crystal, space group, functional, result
ordered Mg0.25Zn0.75Se, I-42m, r²SCAN with spin–orbit coupling, SO split-off energy 0.37 eV; magnitude of the valence-band spin splitting 0.00 meV; SOC-induced conduction-band spin splitting 0.00 meV
Ac1 As2 K1 Li2, P-3m1, r²SCAN with spin–orbit coupling, SO split-off energy 0.30 eV; magnitude of the valence-band spin splitting 0.00 meV; coefficient α of the SOC-induced valence-band spin splitting 0.00 eV Å; SOC-induced conduction-band spin splitting 0.00 meV; k-linear conduction-band spin-splitting coefficient 0.00 eV Å
rock salt strontium oxide, Fm-3m, r²SCAN with spin–orbit coupling, SO split-off energy 0.060 eV; magnitude of the valence-band spin splitting 0.00 meV; coefficient α of the SOC-induced valence-band spin splitting 0.00 eV Å; SOC-induced conduction-band spin splitting 0.00 meV; k-linear conduction-band spin-splitting coefficient 0.00 eV Å